We ran r2SCAN and r2SCAN+rVV10 on Cl₃CsLi₂ [#60] and found that its highest polar LO phonon frequency is 454 cm^-1.
When InMo₄S₈ [#216] is calculated with r2SCAN and PBEsol+U, the highest polar LO phonon frequency is 457 cm^-1.
We ran r2SCAN meta-GGA on AsCaP [#5] and found that its highest polar LO phonon frequency is 417 cm^-1.
We ran r2SCAN+U and HSE06 on CuF₄Ni [#14] and found that its highest polar LO phonon frequency is 607 cm^-1.
When MnMoO₆Sr₂ [#87] is calculated with r2SCAN+U and HSE06, the highest polar LO phonon frequency is 778 cm^-1.
We ran r2SCAN meta-GGA on Nb₂O₆Sr [#12] and found that its highest polar LO phonon frequency is 893 cm^-1.
When Ag2SnF8 [C2/m] is calculated with r2SCAN and HSE06, the highest polar LO phonon frequency is 615 cm^-1.
When NbO2 [P21/c] is calculated with r2SCAN meta-GGA, the highest polar LO phonon frequency is 745 cm^-1.
We ran r2SCAN and r2SCAN+rVV10 on BrNO₃ [#19] and found that its highest polar LO phonon frequency is 1607 cm^-1.
We ran r2SCAN meta-GGA on O₄Y₂ [#12] and found that its highest polar LO phonon frequency is 595 cm^-1.
We ran r2SCAN meta-GGA on Ge₂K₂O₇Pb₂ [#147] and found that its highest polar LO phonon frequency is 902 cm^-1.
When BiInPd₂Zr₂ [#122] is calculated with r2SCAN meta-GGA, the highest polar LO phonon frequency is 206 cm^-1.